DFT results

crystal	functional	remark	S$_{vib}$(300 K) [k_B per atom]	zero-point energy per atom [meV atom⁻¹]
amorphous Si51B25Zr24 oxynitride with 24% N	r²SCAN+rVV10	a learned potential made the glass	1.67	103